Simulation summary

* CdPd6Zn3 (P21/m, No. 11), face: (3 1 -1): r2SCAN meta-GGA surface energy of the most stable (31−1) termination 1.28 J/m², electron work function ϕ of the (31−1) facet in its energetically favoured termination 4.53 eV